DFT results

compound & symmetry & theory & result \\
\hline
GeSiC & P3m1, trigonal & DFT (PBEsol) & volume of the unit cell 83.08 Å³; number of formula units Z 2 \\
Sc$_2$AsSe & R$\bar{3}$m, rhombohedral & DFT (r2SCAN) & unit cell volume (hexagonal axes) 246.1 Å³; number of formula units Z 3 \\
MgVO$_3$ & Pm$\bar{3}$m, cubic & DFT (PBEsol) & unit cell volume (Z = 1) 51.21 Å³ \\
alpha-lithium iodate & - & DFT (PBEsol) & unit cell volume 128.0 Å³; number of formula units Z 2; volume per atom 12.80 Å³ \\
β-magnesium silicide & - & DFT (PBEsol) & conventional cell volume (12 atoms) 253.2 Å³; volume per atom 21.10 Å³ \\
MgOsO$_3$ & R$\bar{3}$c, rhombohedral & AM05 & unit cell volume (hexagonal axes) 308.9 Å³; number of formula units Z 6 \\
gadolinium pyrogermanate (Gd$_2$Ge$_2$O$_7$) & C2/m, monoclinic & DFT (PBEsol) & volume of the conventional unit cell 317.3 Å³; number of atoms in the cell 22 \\
PrPtPb & F$\bar{4}$3m, cubic & DFT (PBEsol) & volume of the conventional unit cell (Z = 4) 317.8 Å³; volume per atom 26.48 Å³ \\
Bi2GaSbTe6 & Pm & r²SCAN+rVV10 & volume of the conventional unit cell 326.3 Å³; number of formula units Z 1 \\
In$_5$PAs$_4$ & Cm, monoclinic & TPSS & volume of the unit cell 573.2 Å³; number of atoms in the cell 20 \\
Cu$_3$VSSe$_3$ & R3m, rhombohedral & DFT (PBEsol) & unit cell volume (hexagonal axes) 488.2 Å³; number of formula units Z 3 \\
SrCuGaP$_2$ & I$\bar{4}$m2, tetragonal & DFT (PBEsol) & cell volume V 186.5 Å³; number of atoms in the cell 10 \\
ZrNi$_2$ & Fd$\bar{3}$m, cubic & DFT (r2SCAN) & conventional cell volume 330.6 Å³; number of atoms in the cell 24 \\
CuAuSn & I4/mmm, tetragonal & optB88-vdW & unit cell volume (12 atoms) 229.2 Å³ \\
Sr2YBiSe5 & Cm & DFT (r2SCAN) & cell volume 565.9 Å³; number of atoms in the cell 18 \\
Al$_4$BP$_5$ & I$\bar{4}$m2, tetragonal & LAK & conventional cell volume 378.1 Å³; number of formula units Z 2 \\